Cu4CrBr7 (F-43m) | r²SCAN+U | bulk elastic modulus 38 GPa
NaAu4Al4 (I422) | r2SCAN meta-GGA | E_compound − E_competing phases -27 meV per atom | total DOS at the Fermi energy 0.19 per eV per atom
Ni3Ti2S2 (R-3m) | GGA-PBEsol | volume per atom 13.0 A^3/atom
BaPb3Cl8 (I4/mmm) | HSE06 hybrid DFT | calculated Eg (direct) 4.75 eV
InO(OH) (Pmn21) | r2SCAN meta-GGA | εs 10.3
Ag3AsO4 (P-43n), temperature: 300, bands: hse06, doping: 20 | r²SCAN's bands fitted to HSE06's (with spin-orbit coupling) | HSE06+SOC band gap of the bands used (negative for band overlap) 1.30 eV
Rb3Mn2Pd2F12 (Pmm2) | r²SCAN+U | largest site-resolved magnetic moment 4.18 Bohr magnetons
B4 MgS, neutral oxygen at an interstitial site (O_{i}), (0001) biaxial strain ε = +1.6%, 36-atom cell, S-rich limit | GGA-PBEsol | energy of formation -0.87 eV